First-principles data

When the (010) surface of CeNbO4 [C2/c] (ending in 2 O over Ce) is calculated with r2SCAN+U, the isotropic part of the surface stress tensor (positive for tension) is 1.2 N/m.

We ran r2SCAN on the (10-10) facet of YAg2Zn3 [P6/mmm] (top layer half a layer of Ag, then 2 Zn and, on the other side, top layer half a layer of Ag, then YZn) and found that its γ_avg is 1.24 J/m2 and its tensile surface stress averaged over both faces and all in-plane directions is 0.8 N/m.

When a random alloy of Sn0.625Mn0.375S [Pnma] is calculated with r2SCAN+rVV10 (remark: The cell didn't keep the structure that is given, since its atoms moved up to 1.2 Å from their sites and it was strained by 8%, so its values are those of a distorted form), the average volume per atom is 23.2 Å³/atom.

We ran HSE06 with spin–orbit coupling on ordered CuIn0.5Ga0.5S2 [I-42m] and found that its undoped electrical conductivity over relaxation time at 900 K is 0.0010 ×10¹⁸ per Ω m s.

When ordered MgIn0.5Al0.5F4 [C2/m] is calculated with r2SCAN with spin–orbit coupling, the VB spin splitting is 0.00 meV, the valence-band spin-splitting coefficient α is 0.00 eV Å, the conduction-band spin splitting Δc is 0.00 meV and the spin-splitting coefficient αCB is 0.00 eV Å.

When MoCo2PtSi5 [Cm] is calculated with r2SCAN, the crystallographic density Dx is 7.194 g/cc, the mean NN distance is 2.349 Å, the unit-cell edge length a is 12.95 Å, the b-axis length is 3.857 Å, the c lattice constant is 5.567 Å and the conventional-cell β is 114.3 deg.

We ran r2SCAN on In3Al2NSb4 [R3m] and found that its lowest zone-center optical phonon frequency (negative if imaginary) is 25.04 1/cm.

When AuBe5-type ZrNi5 [F-43m] is calculated with r2SCAN+D4, the longitudinal sound speed is 6.14 km/s, the transverse sound velocity vt is 3.37 km/s and the characteristic Debye temperature Θ is 486 K. Measurements on ZrNi5 (F-43m) find a Debye temperature of 485 K (AuBe5 type).

We ran Ziman's formula (on r2SCAN's electron-phonon coupling, with PBEsol's spin-orbit correction) on LiIr [P-6m2] and found that its phonon-limited TCR at 300 K (r2SCAN, including any SOC correction) is 0.356 % per K.

We ran r2SCAN+rVV10 on a neutral copper vacancy defect in Ba2PdCu [R3m] and found that its vacancy-induced change in total magnetic moment is 0.14 μ_B.

We ran r2SCAN+rVV10 on RbBaPS4 [Pnma] (at 300 K) and found that its κL is 0.43 W m-1 K-1, its lattice contribution to thermal conductivity in the isotopically pure limit is 0.43 W m-1 K-1, its polycrystalline lattice thermal conductivity (100 nm grain size) is 0.40 W m-1 K-1, its phonon thermal diffusivity is 0.32 mm²/s, its CV per unit volume is 1.34 MJ/(m³ K) and its heat-capacity-weighted mean anharmonic linewidth relative to frequency (%) is 7.9.

We ran r2SCAN on the 119Sn Mössbauer parameters of ZrRhIrSn [I-4m2] and found that its Sn isomer shift relative to CaSnO3 or SnO2 is 1.35 mm/s, its quadrupolar splitting for Sn is -0.51 mm/s, its electric field gradient Vzz at Sn is 6.19 ×10²¹ V/m² and its Sn quadrupolar asymmetry parameter ηQ is 0.00.

When Al on Si's site in Ba4MgSi2N6 [Fddd] is calculated with r2SCAN with HSE06 band edges (remark: further charges may be stable), the zero-phonon line energy E_ZPL for capture of an electron by the defect with charge 0 is 1.96 eV, the Franck–Condon relaxation energy on electron trapping by the 0 charge state is 0.62 eV, the average vibrational quantum for electron capture by a centre of charge 0 is 60 meV, the lower bound on the electron–phonon coupling strength (Huang–Rhys S) for electron capture at defect charge 0 is 10.3, the classical barrier height Eb for radiationless electron capture at defect charge 0 is 0.71 eV and the peak photon energy emitted if electron capture by the 0 charge state is radiative is 1.33 eV.

We ran r2SCAN with HSE06 band edges on a VB2/c-BN(001) Schottky contact (remark: this method failed its lab check) and found that its φBn is 2.88 eV and its φBp is 2.91 eV.

We ran r2SCAN+rVV10 on C20H8O6 [I4_1md] and found that its ΔE_hull is 374 meV per atom, its energy of cohesion is 5.71 eV per atom and its crystallographic density Dx is 1.61 g/cc.

When YNiPtGa [P6_3mc] is calculated with r2SCAN, the Im ε_inter at ħω = 0.5 eV is 89, the Im ε_inter at ħω = 0.75 eV is 43, the Im ε_inter at ħω = 1 eV is 23, the Im ε_inter at ħω = 1.25 eV is 18, the Im ε_inter at ħω = 1.5 eV is 18 and the Im ε_inter at ħω = 2 eV is 13.

We ran r2SCAN on YMg14Sb [Amm2] and found that its Fermi-level DOS including spin-orbit effects is 0.39 per eV per atom.

When HfWC [P31m] is calculated with r2SCAN, the bulk resistivity at room temperature is 69.0 μΩ·cm.

We ran r2SCAN+U+rVV10 on CrHBr4 [C2/c] and found that its electron effective mass is 3.20 m_e.

We ran r2SCAN+rVV10 on WTeS on HfSe2 and found that its interfacial binding energy (Eb) is 15.6 meV/Å^2, its d_interlayer is 3.40 Å and its interface dipole Δ is 0.000666 eV.

When Bi3FeO6 [Cmc21] is calculated with HSE06, on the structure from r2SCAN, the electronic dielectric constant is 5.65.

When MoO3 [P6/mmm] is calculated with r2SCAN, the K0 is 176 GPa.

When CuCd(SeO3)2 [P2_1/c] is calculated with r2SCAN+D3, the formation energy is -0.97 eV per atom.

When Hg2PdF4 [Immm] is calculated with r2SCAN+rVV10, the electric field gradient Vzz at F is 12.0 ×10²¹ V/m² and the F quadrupolar asymmetry parameter ηQ is 0.43.